Simulation summary

According to HSE06 with spin–orbit coupling, conduction-band electrons in orthorhombic BaSn2IF5 (#51) has a Seebeck coefficient at 900 K and a carrier concentration of 1e+18 cm⁻³ of -627 μV/K, a Seebeck coefficient at 900 K and a carrier concentration of 1e+19 cm⁻³ of -431 μV/K, a Seebeck coefficient at 900 K and a carrier concentration of 1e+20 cm⁻³ of -254 μV/K and a Seebeck coefficient at 900 K and a carrier concentration of 1e+21 cm⁻³ of -130 μV/K. According to DFT-r2SCAN, monoclinic Ra2AlAmO5 (#4) has a ΔE_hull of 0.0 meV per atom, a cohesive energy of 5.62 eV atom⁻¹, a D_calc of 8.54 g/cm3 and a formation energy with SOC of -3.078 eV atom⁻¹. According to DFT-r2SCAN, tetragonal Ca4Au2N (#139) has a gold 5d occupation number per atom of 9.9, a DOS-weighted average of E − EF over occupied Au 5d states of -4.51 eV, a nitrogen 2p occupation number per atom of 4.9 and a DOS-weighted average of E − EF over occupied N 2p states of -2.05 eV. At the DFT-HSE06 level, La2Ta3O8S2 (Pnnm) shows a calculated band-gap energy of 1.82 eV. At the DFT-r2SCAN level, orthorhombic potassium fluoroborate shows a Pugh ratio (K/G) of 2.36, a speed of sound (longitudinal) of 3.78 km/s, a shear-wave speed cs of 1.97 km/s, a mean sound speed of 2.20 km/s, a Debye temperature (ΘD) of 276 K and an amorphous limit of the lattice thermal conductivity of 0.76 W/(m·K). According to LDA (VWN), a slab model of the (110) surface of MgYPt2 (t ≈ 7 Å, outermost Mg atoms replaced with In) has an electronic density of states near the Fermi level (within about 0.2 eV) of 0.361 states/eV per atom. According to DFT-PBEsol, Cu3Sn2 (C2/m) has a volume per atom of 16.5 Å³ per atom. According to r2SCAN+U, Ba3FeGe5O14 (C2) has a mean Bader atomic volume of barium of 24.1 Å^3, a mean Bader atomic volume of iron of 9.8 Å^3, a mean Bader atomic volume of germanium of 8.0 Å^3 and a mean Bader atomic volume of oxygen of 15.3 Å^3. According to r2SCAN with HSE06 band edges, Ni3Si on AlGaN2(10-10) (remark: this method failed its lab check) has a ΦBn of 1.86 eV and a ΦBp of 2.32 eV. According to DFT-r2SCAN, tetragonal Au8Si (#139) has a Re εr at 633 nm wavelength of -14 and an ε″(633 nm) of 8.7. According to DFT-r2SCAN, tetragonal Zr2FePtBi2 (#122) has a Pugh ratio (K/G) of 2.32, a speed of sound (longitudinal) of 4.32 km/s, a shear-wave speed cs of 2.26 km/s, a mean sound speed of 2.53 km/s, a Debye temperature (ΘD) of 271 K and an amorphous limit of the lattice thermal conductivity of 0.64 W/(m·K). According to DFT-r2SCAN, orthorhombic Zn2GaTaN4 (#31) (remark: signs depend on the cell's orientation) has a Pockels coefficient r33 of 1.58 pm/V, a Pockels coefficient r51 of -1.34 pm/V, a Pockels coefficient r13 of -1.23 pm/V, a Pockels coefficient r23 of -1.19 pm/V and a Pockels coefficient r42 of -1.15 pm/V. At the DFT-HSE06 level, holes in SmN (Fm-3m) shows a Seebeck coefficient at 900 K and a carrier concentration of 1e+18 cm⁻³ of 3 μV/K, a Seebeck coefficient at 900 K and a carrier concentration of 1e+19 cm⁻³ of 446 μV/K, a Seebeck coefficient at 900 K and a carrier concentration of 1e+20 cm⁻³ of 315 μV/K and a Seebeck coefficient at 900 K and a carrier concentration of 1e+21 cm⁻³ of 168 μV/K. At the r2SCAN+rVV10 with HSE06 band edges level, α-Bi2Ti4O11(100) with a cubic Ir(100) overlayer (remark: this method failed a lab check: a barrier's change between two metals on one substrate) shows a ΦBn of 1.07 eV and a ΦBp of 2.48 eV. At the a dielectric-dependent hybrid with spin–orbit coupling level, the junction between NaNbO3 and YScO3 (substrate: GdScO3(001)) shows a valence band offset (NaNbO3 relative to YScO3) of 0.004 eV, a calculated band gap of NaNbO3 of 3.260 eV and a calculated band gap of YScO3 of 6.651 eV. According to a fit to the RPA's screening (on r2SCAN's bands), orthorhombic Cs2Sn2O3 (#62) has an inverse screening length of 1.17 Å⁻¹. According to r2SCAN+rVV10, monoclinic C12H16Br2N2Na2O7S2 (#5) has a mean Bader atomic volume of sodium of 8.6 Å^3, a mean Bader atomic volume of carbon of 11.4 Å^3, a mean Bader atomic volume of oxygen of 18.3 Å^3, a mean Bader atomic volume of nitrogen of 14.6 Å^3, a mean Bader atomic volume of hydrogen of 4.9 Å^3 and a mean Bader atomic volume of sulfur of 5.5 Å^3. At the DFT-HSE06 level, C8H6N2 (P212121) shows a calculated band-gap energy of 3.61 eV. According to DFT-r2SCAN, the (100) surface plane of tetragonal Fe4Ge (#87) has a γ_surf of 1.92 J m⁻². According to DFT-r2SCAN, rhombohedral Sc4Pd2CuAg (#166) has a plasma energy ħω_p of 5.36 eV, a Fermi velocity vF (rms) of 5.36 ×10⁵ m/s, a ρλ of 9.60 ×10⁻¹⁶ Ω m², a minimum plasma energy ħω_p of 5.33 eV, a maximum plasma energy ħω_p of 5.40 eV and a resistivity × MFP along the best axis of 9.60 ×10⁻¹⁶ Ω m². At the r2SCAN+rVV10 level, Ba(NH3)2Se2 (P-1) shows an electric field gradient (EFG) Vzz at barium nuclei of -8.96 ×10²¹ V/m², a barium electric field gradient (EFG) asymmetry parameter of 0.14, a magnitude of CQ(Ba) of 51.1 MHz, a position of the highest-frequency peak in the barium NQR spectrum of 25.6 MHz, an electric field gradient (EFG) Vzz at nitrogen nuclei of -7.38 ×10²¹ V/m² and a nitrogen electric field gradient (EFG) asymmetry parameter of 0.01. At the r2SCAN with spin–orbit coupling level, conduction-band electrons in hexagonal BaPdO3 (#186) shows a Seebeck coefficient at 900 K and a carrier concentration of 1e+18 cm⁻³ of -853 μV/K, a Seebeck coefficient at 900 K and a carrier concentration of 1e+19 cm⁻³ of -655 μV/K, a Seebeck coefficient at 900 K and a carrier concentration of 1e+20 cm⁻³ of -457 μV/K and a Seebeck coefficient at 900 K and a carrier concentration of 1e+21 cm⁻³ of -260 μV/K. At the r2SCAN+D4 level, orthorhombic silicon monoselenide (#62) shows a D_calc of 4.05 g/cm3 and a ΔE vs. competing phases of 398 meV per atom. According to DFT-r2SCAN, hexagonal NiSn8 (#189) has an electronic density of states near the Fermi level (within about 0.2 eV) of 0.426 states/eV per atom.